With r²SCAN with HSE06 band edges, we obtain for a Ni-for-Zn substitution in Zn3GaAlSe6 (R3) a unpaired electrons (charge +1) of 3, a unpaired electrons (charge 0) of 2 and a unpaired electrons (charge -1) of 1.
Calculations on a Zr-for-Sc substitution in BaCuScS3 (Cmcm) with r²SCAN with HSE06 band edges (remark: further charges may be stable) yield a unpaired electrons (charge +1) of 0.00 and a unpaired electrons (charge 0) of 1.
Calculations on a native Y interstitial in T-yttrium orthotantalate with r²SCAN with HSE06 band edges (remark: further charges may be stable) yield a unpaired electrons (charge +3) of 0.00, a unpaired electrons (charge +2) of 1, a unpaired electrons (charge +1) of 0.00 and a unpaired electrons (charge 0) of 1.
Calculations on N on P's site in B6P (R-3m) with r²SCAN with HSE06 band edges yield a unpaired electrons (charge 0) of 0.00, a unpaired electrons (charge -1) of 1 and a unpaired electrons (charge -2) of 0.00.
Calculations on N on Si's site in Ti2Pt2SnSi (Pm) (site 1a at 0.25 0 0.24) with r²SCAN with HSE06 band edges (remark: further charges may be stable) yield a unpaired electrons (charge +1) of 0.00 and a unpaired electrons (charge -2) of 1.
With r²SCAN with HSE06 band edges, we obtain for a native Y interstitial in orthorhombic yttrium tungstate (remark: further charges may be stable) a unpaired electrons (charge +3) of 0.00, a unpaired electrons (charge +2) of 1 and a unpaired electrons (charge 0) of 1.
Calculations on a vacancy on the Ge sublattice in Ga2GeTe (I-42d) with r²SCAN+rVV10 with HSE06 band edges yield a unpaired electrons (charge 0) of 0.00, a unpaired electrons (charge -1) of 1 and a unpaired electrons (charge -2) of 0.00.
Calculations on a vacancy on the As sublattice in Ca3Al2As4 (C2/c) (8f site at (0.15, 0.09, 0.94)) with r²SCAN with HSE06 band edges (remark: further charges may be stable) yield a unpaired electrons (charge +1) of 0.00, a unpaired electrons (charge 0) of 1, a unpaired electrons (charge -1) of 0.00, a unpaired electrons (charge -2) of 1 and a unpaired electrons (charge -3) of 0.00.
Calculations on a Th-on-Rb antisite defect in Rb4ThMo4O16 (C2/c) (8f site at (0.11, 0.25, 0.21)) with r²SCAN with HSE06 band edges (remark: further charges may be stable) yield a unpaired electrons (charge +3) of 0.00, a unpaired electrons (charge +2) of 1, a unpaired electrons (charge +1) of 2 and a unpaired electrons (charge 0) of 3.
Calculations on a vacancy on the C sublattice in tetraboron carbide (Cm) (crystallographic site 2a located at 0.2, 0, 0.99) with r²SCAN with HSE06 band edges yield a unpaired electrons (charge +2) of 0.00, a unpaired electrons (charge 0) of 0.00, a unpaired electrons (charge -1) of 1 and a unpaired electrons (charge -2) of 0.00.
With r²SCAN with HSE06 band edges, we obtain for a Sn-for-In substitution in InTa(PO4)2(SO4) (Cc) a unpaired electrons (charge +1) of 0.00, a unpaired electrons (charge 0) of 1 and a unpaired electrons (charge -1) of 0.00.
With r²SCAN with HSE06 band edges, we obtain for a Cl-for-O substitution in Li8Ta2O9 (P-1) (site multiplicity 2, Wyckoff letter i, coordinates 0.42, 0.36, 0.06) (remark: further charges may be stable) a unpaired electrons (charge +1) of 0.00 and a unpaired electrons (charge 0) of 1.